With DFT-r2SCAN, we obtain for Nb₄Sn₃ [I4/mmm] a ρ of 8.80 g/cm³, an energy relative to the most stable decomposition products of 42 meV per atom, a cohesive energy of 5.22 eV/atom and a DOS(EF) of 0.67 per eV per atom. With r2SCAN+rVV10, we obtain for amorphous 22Al₂O₃–36.6SiO₂–32.9HfO₂–8.5TiO₂ (mol%) (remark: a learned potential made the glass) a mass density of 4.631 g/cm³, an E of 102.606 GPa, a mean cationic coordination number ⟨CN⟩ of 4.759, a mean bond length ⟨d⟩ of 1.859 Å and a ΔEf of -3.247 eV/atom.